Computed values

r2SCAN+rVV10 predicts that the (20-1) surface plane of Al2Te5 (C2/m, No. 12) (Te termination above Te and Al, from the bulk band edges) has a surface electron affinity of 3.80 eV.

r2SCAN+rVV10 shifted to the HSE06 gap predicts that C5H13N3O3 (P-1, No. 2) has a refractive index at long wavelengths of 1.56, an electronic permittivity of 2.44, a refractive index at 589 nm of 1.58, a birefringence at long wavelengths of 0.163, a birefringence at 589 nm of 0.175 and a Abbe number of 52.

DFT-LDA gives AuBaGe (P-6m2, No. 187) a resistivity times mean free path, ρλ (in the basal plane) of 12.16 10⁻¹⁶ Ω m² and a resistivity times mean free path, ρλ (along c) of 36.69 10⁻¹⁶ Ω m².

r2SCAN with HSE06 band edges predicts that Al(Si) in GeSiO4 (P3121, No. 152) (remark: further charges may be stable) has an emission width at 300 K (electron capture at charge 0) of 0.76 eV.

r2SCAN meta-GGA gives Ru2MnV (Fm-3m, No. 225) a states at the Fermi level of 0.62 per eV per atom.

r2SCAN meta-GGA gives CsIrZnH6 (P312) an electron effective mass of 1.20 m_e.

In the lab, ZnS (phase not stated) shows an electronic permittivity of 5.2 and a refractive index of 2.3 (visible spectrum). In the lab, ZnS (wurtzite, P63mc) shows a size of the birefringence of 0.02. r2SCAN meta-GGA predicts that ZnS (zinc sulphide) (P3m1, No. 156) has an electronic permittivity of 5.41, an ionic permittivity of 3.06, a refractive index of 2.33, a birefringence of 0.009, a reflectance below the gap of 0.159 and an electronic polarisability of 5.56 Å³ per formula unit.

r2SCAN meta-GGA gives V5Cu (Cmmm) a field gradient Vzz (Cu) of 2.10 ×10²¹ V/m², a field gradient's asymmetry (Cu) of 0.66, a quadrupole coupling size (Cu) of 11.2 MHz and a highest NQR line (Cu) of 5.98 MHz.

r2SCAN+rVV10 predicts that C8H28AgBiBr8N4 (P-1, No. 2) has a volume of 12.3 Å³/atom.

r2SCAN meta-GGA predicts that Pd2Co7B (Cmcm, No. 63) has a density of 9.35 g/cm³, a cohesive energy of 4.74 eV/atom and a states at Fermi level of 0.51 per eV per atom.

r2SCAN meta-GGA predicts that Y2W2O13Te2 (P-1, No. 2) has an electron mass (at 3° from [101]) of 3.2 m_e, an electron mass (at 25° from a) of 13 m_e and an electron mass (along b) of 37 m_e.

r2SCAN meta-GGA predicts that PdFe4W (F-43m, No. 216) has a log moment slope with log volume of 1.21 and a hydrostatic bulk modulus of 189 GPa.

r2SCAN meta-GGA predicts that LaScSi4 (Pbam) has a states at the Fermi level of 0.34 per eV per atom.

AFQMC on cohesion (with the RPA's size correction) gives cubic BZO a cohesive energy by AFQMC of 6.89 eV per atom and a share of the cohesive energy that comes from correlation of 33 %.

GFN1-xTB (tight binding) predicts that Al2GaP3 (Cc, No. 9) (ε_[100] = +2%, uniaxial) has an energy relative to the unstrained cell of 2.662 meV/atom and a uniaxial stress, positive in tension of 1.987 GPa.

r2SCAN+rVV10 predicts that HgKOCl (Pmma, No. 51) has a quadrupole coupling size (O) of 8.61 MHz and a highest NQR line (O) of 2.50 MHz.

r2SCAN meta-GGA gives Ga2Al2SrBaO8 (P-3, No. 147) (biaxial ε_∥ = +1%, (0001) plane) (remark: without LO-TO splitting) a highest zone-center phonon of 910 cm-1.

WC predicts that Ir3Mn (P4/mmm, No. 123) (biaxial ε_∥ = +0.75%, (110) plane) (remark: not the ground state) has a magnetic moment of 0.00 μB/atom.

BLYP gives neutral Vac(Mg) (site 2 of 3) in Mg5Sr (P4/mmm, No. 123) (54-site supercell) a density of states within about 0.4 eV of the Fermi level of 0.506 states/eV per atom.

r2SCAN meta-GGA predicts that KAuZrS3 (P21/m) has an energy above hull of 21 meV/atom, a cohesive energy of 4.47 eV/atom, a density of 4.91 g/cm³ and a formation energy with spin-orbit coupling of -1.339 eV/atom.

r2SCAN meta-GGA gives Sn2SbO6 (P42/mnm, No. 136) a least plasma energy over polarisations of 2.45 eV, a ratio of the second-greatest to the greatest of the three principal plasma energies of 1, a share of sunlight that a flat surface absorbs of 74 %, a transmittance of daylight through a film 10 nm thick of 79 %, a plasmonic quality −ε1/ε2 at 633 nm of 0.00 and a reflectance at 633 nm of 16 %.

r2SCAN meta-GGA predicts that Sr5O13As3 (P63/m, No. 176) has an energy above hull of 21 meV/atom, a cohesive energy of 5.06 eV/atom and a density of 4.45 g/cm³.

r2SCAN+rVV10 gives amorphous Ge30Si30Se40 (remark: a learned potential made the glass; this method failed its lab check; its conductivities tend to be low) a Allen-Feldman thermal conductivity (100 K) of 0.180 W/(m K), a Allen-Feldman thermal conductivity (150 K) of 0.198 W/(m K), a Allen-Feldman thermal conductivity (200 K) of 0.207 W/(m K), a Allen-Feldman thermal conductivity (250 K) of 0.211 W/(m K), a Allen-Feldman thermal conductivity (400 K) of 0.217 W/(m K) and a Allen-Feldman thermal conductivity (500 K) of 0.218 W/(m K).

r2SCANh gives Pb2Ti3O8 (P21/m) (no spin) a formation energy of -2.68 eV/atom.